Computed values

B2InO6Y (space group R-3, No. 148)
functional: r2SCAN
remark: without LO-TO splitting
highest-frequency Γ mode without LO–TO splitting: 1238 cm-1